crystal  method  remark  result
crystalline Ir3Cu electrode on HfO2  r2SCAN with HSE06 band edges  a learned potential made the glass; doubtful  p-SBH 2.967 eV
crystalline Zr3V electrode on ZrO2  r2SCAN with HSE06 band edges  a learned potential made the glass; doubtful  p-SBH 4.204 eV
Sb3Pt electrode on Al2O3  r2SCAN with HSE06 band edges  a learned potential made the glass; doubtful  p-SBH 3.67 eV
crystalline Pt3W electrode on HfO2, with 4.5 O/nm² at the interface  r2SCAN with HSE06 band edges  a learned potential made the glass; doubtful  p-SBH 2.594 eV
Lu0.6Sc0.4O1.5/4H-SiC gate stack  r2SCAN with hybrid band edges  a learned potential made the glass  band offset VBM(semiconductor) − VBM(insulator) 2.254 eV
Ni3Bi electrode on ZrO2  r2SCAN with HSE06 band edges  a learned potential made the glass; doubtful  p-SBH 3.692 eV
Y0.7Tb0.3O1.09N0.27/4H-SiC gate stack  r2SCAN with hybrid band edges  a learned potential made the glass; 4f levels left out  band offset VBM(semiconductor) − VBM(insulator) 0.584 eV
amorphous Zn0.8Si0.2O1.2 on GaN  r2SCAN with hybrid band edges  a learned potential made the glass  band offset VBM(semiconductor) − VBM(insulator) 0.822 eV